formula  symmetry  functional  result
Ni₂Ge₃O₈  No. 64  r2SCAN+U  volumetric mass density 5.72 g/cm³; E_hull (compound itself excluded from the hull) 77 meV atom⁻¹
Co₂NiCu₃As₃  No. 129  r2SCAN+rVV10  volumetric mass density 8.46 g/cm³; E_hull (compound itself excluded from the hull) 96 meV atom⁻¹; cohesive energy of the solid 4.13 eV atom⁻¹; DOS at the Fermi level 0.58 per eV per atom
Ti₄AlC₂Se  No. 187  r2SCAN meta-GGA  volumetric mass density 4.862 g/cm³; average nearest-neighbor distance 2.292 Å; unit-cell parameter a 3.164 Å; cell length c 12.66 Å; ⟨dNN⟩ (Ti site, 3-fold coordination) 2.143 Å
Sr2BiTaO6  R-3  r2SCAN meta-GGA  volumetric mass density 7.410 g/cm³; average nearest-neighbor distance 2.128 Å; unit-cell parameter a 6.005 Å; cell length c 14.24 Å; mean Sr–neighbor distance (3 nearest neighbors) 2.488 Å